Simulation summary

crystal; symmetry; functional; volume-specific absorption cross-section σ_abs/V of a small sphere in H₂O (400–700 nm) [μm²/μm³]; volume-specific absorption cross-section σ_abs/V of a small sphere in H₂O (700–1350 nm) [μm²/μm³]
Y3NiIn5; P-62m; r2SCAN; 13; 4.5